First-principles data

* L12 Co3Ta: DFT (r2SCAN) average phonon frequency of the Ta atoms 130 cm⁻¹, average phonon frequency of the Co atoms 213 cm⁻¹
* Cu2NaSb2Y (space group P-3m1): DFT (r2SCAN) theoretical energy band gap 0.00 eV
* amorphous Al46Nb24Hf22Ta8 oxide: DFT (r2SCAN) (remark: a learned potential made the glass) static dielectric constant ε0 15.222
* B2MgO7U (space group Pbcm): DFT (r2SCAN) E above hull 0.0 meV atom⁻¹, E_coh 6.53 eV per atom, mass per unit volume 4.64 g/cc, formation energy E_f calculated with spin–orbit coupling (SOC) -2.960 eV per atom [experiment: density = 4.7 g/cm³ (orthorhombic, X-ray diffraction)]
* ClK2O6Y (space group Fm-3m): r2SCAN+D3(BJ)-ATM εs 21.2
* S4VZr (space group C2/m): r2SCAN + SOC anisotropy constant K 0.19 MJ/m³, total spin magnetisation (μ₀M_spin) 0.10 T
* BaO12Sn4Zn3 (space group Im-3), antisite Zn on the Sn sublattice, in the growth that favours it most: r2SCAN with HSE06 band edges E_f(q = -2, EF = E_VBM) 5.84 eV
* B2 IrSc (space group Pm-3m): DFT (r2SCAN) transport spin polarization (negative if minority spins dominate) 0.00 %, lowest intraband plasma frequency over all polarization directions 3.57 eV, largest principal plasma frequency 3.57 eV, electron mean free path–resistivity product λρ_0 29.4 10⁻¹⁶ Ω m², ρλ along the best axis 29.4 10⁻¹⁶ Ω m², resistivity–mean free path product along the least favorable axis 29.4 10⁻¹⁶ Ω m²
* neodymium oxycarbonate (space group Cmcm): DFT (r2SCAN) ΔHf -2.97 eV per atom
* Ba2CoNbO6 (space group I4/mmm): r2SCAN+U E above hull 27 meV atom⁻¹, mass per unit volume 6.51 g/cc
* O7PbTi2Zr (space group P21/m): MACE-MPA-0 (machine-learned potential) (remark: without LO-TO splitting) highest optical phonon frequency at Γ 788 cm⁻¹
* CoMoNi4 (space group C2/m): DFT (r2SCAN) mean atomic volume 11.3 Å3/atom
* samarium phosphate (space group P6422): r2SCAN shifted to the HSE06 gap (remark: 4f levels left out) direct absorption onset at α = 1 μm⁻¹ 7.56 eV, theoretical blueshift of the absorption onset from the bandgap 0.45 eV, direct absorption onset at α = 10 μm⁻¹ 7.81 eV, direct-transition absorption coefficient α(589 nm) 0.00 per μm, photovoltaic efficiency limit of a 0.5 μm film from direct optical transitions 0.0 %
* Fe4Ge4Hf2Nb (space group Immm), spins ferromagnetic: BEEF-vdW net spin moment 0.57 μB/atom
* PbPu3 (space group Pm-3m): DFT (r2SCAN) density of states at the Fermi energy 2.31 per eV per atom
* TaW(001) (space group Cmmm): DFT (r2SCAN) surface energy per unit area 3.10 J/m2
* FrO8ScSe2 (space group P-3), O interstitial, in equilibrium with the phases into which the crystal would decompose: r2SCAN with HSE06 band edges E_f(q = +2, EF = E_VBM) -0.04 eV, E_f(q = +1, EF = E_VBM) 0.44 eV, E_f(q = 0, EF = E_VBM) 1.70 eV, E_f(q = -1, EF = E_VBM) 5.98 eV, E_f(q = -2, EF = E_VBM) 10.05 eV
* Ag6Ba2Ga3 (space group P-62m): DFT (r2SCAN) mean atomic volume 23.7 Å3/atom
* H2InNpO6 (space group P-1): DFT (r2SCAN) 5s-projected electron count per In site in the occupied bands 0.5, barycentre of the filled part of the In 5s band referenced to the valence band edge Ev -5.46 eV, 5p-projected electron count per In site in the occupied bands 0.7, barycentre of the filled part of the In 5p band referenced to the valence band edge Ev -3.76 eV, 6d-projected electron count per Np site in the occupied bands 1.7, barycentre of the filled part of the Np 6d band referenced to the valence band edge Ev -3.44 eV
* Er7FeI12 (space group R-3): r2SCAN+rVV10 shifted to the HSE06 gap n(0) 2.74, high-frequency dielectric constant 7.51, refractive index at a wavelength of 589 nm 2.81, long-wavelength birefringence 0.232, Δn(589 nm) 0.195, direct absorption onset at α = 1 μm⁻¹ 0.59 eV
* CdIn4P4Se (space group R3m), F at the Se position, in the growth that favours it most: r2SCAN+rVV10 with HSE06 band edges (remark: further charges may be stable) formation energy for EF in the middle of the band gap 0.83 eV
* 1L ZrNCl on a Zn (10-10) electrode: r2SCAN+rVV10 with HSE06 band edges (remark: this method failed a lab check: a barrier's change between two contacts, against spectra) Schottky barrier to the conduction band 0.213 eV, Schottky barrier to the valence band 2.67 eV
* CH7P7Se4 (space group Pc): r2SCAN+D3(BJ) ΔHf 0.12 eV per atom
* NiO4Sb (space group I41md): r2SCAN+U spin polarisation of the current 100 %
* CuMg2Ti (space group I4/mmm): hybrid DFT (HSE06) (remark: without LO-TO splitting) highest optical phonon frequency at Γ 285 cm⁻¹
* CuSc6SeTe (space group P-6): LAK theoretical energy band gap 0.00 eV
* Rb2LiCrI6 (space group C2/m): r2SCAN+U+rVV10 E above hull 7 meV atom⁻¹, mass per unit volume 4.42 g/cc, formation energy E_f calculated with spin–orbit coupling (SOC) -1.171 eV per atom
* IrTa7Nb7ReO40 (space group P1): r2SCANh theoretical energy band gap 1.19 eV
* F6KNaTi (space group P312): DFT (r2SCAN) E above hull 17 meV atom⁻¹, E_coh 4.80 eV per atom, mass per unit volume 2.52 g/cc
* C5H4BrNO3 (space group Pna21): hybrid DFT (HSE06) theoretical smallest direct gap 3.30 eV, theoretical electronic band gap Eg with SOC included 3.29 eV
* AuC2Na(110) (space group P4/mmm), 13.1 Å film: DFT (r2SCAN) surface EA 4.03 eV
* BrH2I3Pu2 (space group P3m1): r2SCAN+rVV10 electron density-of-states effective mass 9.6 m_e, effective DOS Nc (T = 300 K) 7.4e+20 cm^-3, energy separation to the next conduction band of the same spin 0.01 eV, hole density-of-states effective mass 27 m_e, NV (300 K) 3.5e+21 cm^-3, energy offset ΔE to the next same-spin valence band 0.01 eV